| compound | space group | functional | remark | result |
|---|---|---|---|---|
| VFeCoAu | Pmmm | r2SCAN | doubtful | unit cell volume 54.44 Å³; number of formula units Z 1 |
| Sr₃Hf₂SnO₉ | P4/mmm | MACE-MPA-0 (machine-learned potential) | - | unit cell volume (15 atoms) 211.0 Å³; volume per atom 14.07 Å³ |
| NbW₂CrN₂ | P4mm | SevenNet-0 (machine-learned potential) | - | unit cell volume (Z = 1) 70.04 Å³ |
| LuSc₃Ge₄ | Cm | PBEsol | - | unit cell volume (Z = 2) 304.9 Å³ |
| Tl2BiP2S7 | C2/c | vdW-DF3-opt2 | - | unit cell volume 2427 Å³; number of atoms in the cell 96; volume per atom 25.28 Å³ |
| cobalt mononitride (CoN) | P-6m2 | r2SCAN | - | unit cell volume 15.81 Å³; number of formula units Z 1 |
| LiRuP₂O₆ | R3 | SevenNet-l3i5 (machine-learned potential) | doubtful: it relaxed to a cell whose proportions differ from the given one's by over 8% | unit cell volume (hexagonal axes, Z = 3) 613.9 Å³ |
| NpIrSn | Amm2 | r2SCAN | - | unit cell volume (18 atoms) 389.0 Å³; volume per atom 21.61 Å³ |
| Ag₂InGaS₄ | I-4 | HSE06+D3 | - | unit cell volume 356.8 Å³; number of formula units Z 2; volume per atom 22.30 Å³ |
| TmFe₂Al₆Ge₃ | P6/mmm | PBE | - | unit cell volume 203.3 Å³; number of formula units Z 1; volume per atom 16.94 Å³ |
| ScPdAu₄ | C2/m | PBEsol | - | unit cell volume (Z = 2) 201.3 Å³; volume per atom 16.78 Å³ |
| rhombohedral GST124 | - | rev-vdW-DF2 | - | unit cell volume (hexagonal axes) 653.0 Å³; number of atoms in the cell 21; volume per atom 31.09 Å³ |
| TiVC₂ | R-3m | LDA | - | unit cell volume (hexagonal axes) 108.7 Å³; number of atoms in the cell 12 |
| Ca₄Zr₃V₈WO₃₂ | Cm | r2SCAN | - | unit cell volume (Z = 2) 1196 Å³ |
| BaZnAl₃ | I-4m2 | optB86b-vdW | - | unit cell volume (Z = 2) 229.1 Å³ |
| CaLa₂PtGe₂ | C2/m | r2SCAN | - | unit cell volume 626.9 Å³; number of atoms in the cell 24 |
| TaCr₂C₂N | Amm2 | r2SCAN | - | unit cell volume 110.1 Å³; number of formula units Z 2; volume per atom 9.172 Å³ |
| Ba₃PbTe₄ | Cmcm | r²SCAN+rVV10 | - | unit cell volume (Z = 4) 1312 Å³; volume per atom 41.01 Å³ |
| HgMg₃STe₃ | P3m1 | PBEsol | - | unit cell volume 245.8 Å³; number of formula units Z 1 |
| Ga₂AlN₃ | Cm | MACE-MPA-0 (machine-learned potential) | - | unit cell volume 272.7 Å³; number of atoms in the cell 24 |
| Ba₃CoO₄ | C2/c | r²SCAN+U | - | unit cell volume 596.5 Å³; number of formula units Z 4 |
| SrYZn₂Ga₂ | P-3m1 | SevenNet-l3i5 (machine-learned potential) | - | unit cell volume (6 atoms) 136.9 Å³ |
| LiMgZnCoMn₂O₈ | P4₃ | r²SCAN+U | - | unit cell volume (56 atoms) 546.0 Å³; volume per atom 9.750 Å³ |
| Na2H4ScO4Cl | P4/nmm | MACE-MPA-0+D3(BJ) (machine-learned potential) | - | unit cell volume (24 atoms) 319.6 Å³ |
| NaAsSe₂ | C2/c | r2SCAN | - | unit cell volume 411.4 Å³; number of atoms in the cell 16 |
| ZrTi3Re8 | P3m1 | PBEsol | - | unit cell volume 194.5 Å³; number of atoms in the cell 12 |
| BGaAlP₃ | P3m1 | MACE-MPA-0 (machine-learned potential) | - | unit cell volume 106.5 Å³; number of formula units Z 1; volume per atom 17.74 Å³ |
| CsLiCdO₂ | C2/m | r2SCAN | - | unit cell volume 340.7 Å³; number of formula units Z 4 |
| NaRbK₂OI₂ | I4mm | r2SCAN | - | unit cell volume (Z = 2) 479.6 Å³ |
| half-Heusler MgAuSn | - | SevenNet-l3i5 (machine-learned potential) | - | unit cell volume 277.3 Å³; number of formula units Z 4 |
| Pd₃CdH₂ | Cmmm | r2SCAN | - | unit cell volume (12 atoms) 138.6 Å³ |
| sodium disilicate (Na₂Si₂O₅) | P4/mmm | PBE | - | unit cell volume (9 atoms) 89.57 Å³ |